DFT results

Within r2SCAN, Ti2RuS4 (space group C2/m) is found to have a bulk modulus of 118 GPa.
Within SevenNet-l3i5 (machine-learned potential), Sc<sub>2</sub>MnO (space group R3m) (remark: doubtful: it relaxed to a cell whose proportions differ from the given one's by over 8%) is found to have a bulk modulus of 172 GPa.